Computed values

compound; symmetry; system; functional; remark; result
InGaSb2; P2/m; -; PET-MAD-S 1.6 (machine-learned potential); doubtful; lowest zone-center optical phonon frequency (negative if imaginary) 48.37 1/cm
SiN2; Pa-3; +2.4% biaxial strain in the (001) plane; DFT (LDA); -; "lowest zone-center optical phonon frequency (negative if imaginary) 387.0 1/cm; average high-frequency dielectric constant 5.594; static refractive index n(0) averaged over directions 2.365"